Computed values

Task: estimate the PET-OMAD-S (machine-learned potential) result for Lu2SrSe4 in Fd-3m.
Answer: formation energy -1.66 eV per atom

Q: What does DFT (r2SCAN) give for LaTiN2 in P4/nmm?
A: The permittivity at 633 nm (ε1) is -2.3 and the permittivity at 633 nm (ε2) is 4.3.

Task: estimate the DFT (r2SCAN) result for IrNi4Hf in F-43m.
Answer: nearest neighbours (Ni–Ni) 2.33 Å, nearest neighbours (Hf–Ni) 2.77 Å and nearest neighbours (Ni–Ir) 2.77 Å

Q: What does GAM give for V2ScYO8 in I-4?
A: The electron effective mass is 2.15 electron masses.

Task: estimate the r²SCAN + SOC result for electrons in Sr2CaSnSe4 in P2/m.
Answer: Seebeck coefficient at 600 K (doping 1e+18 per cm³) -616 μV/K, Seebeck coefficient at 600 K (doping 1e+19 per cm³) -419 μV/K, Seebeck coefficient at 600 K (doping 1e+20 per cm³) -232 μV/K and Seebeck coefficient at 600 K (doping 1e+21 per cm³) -82 μV/K

Q: What does DFT (r2SCAN) give for a neutral Si vacancy in La2SiO4Se in Pbcm (Si-rich)?
A: The unrelaxed formation energy is 14.98 eV and the change of net moment is 0.0 μB.

Task: estimate the DFT (r2SCAN) result for double perovskite RuGdBa2O6.
Answer: quadrupole coupling size (Gd) 5.74 MHz, highest NQR line (Gd) 2.87 MHz, field gradient Vzz (Ru) 0.055 ×10²¹ V/m², field gradient's asymmetry (Ru) 0.00, quadrupole coupling size (Ru) 0.611 MHz and highest NQR line (Ru) 0.183 MHz

Task: estimate the DFT (r2SCAN) result for BeCdO2 in P4/nmm.
Answer: formation energy -1.83 eV per atom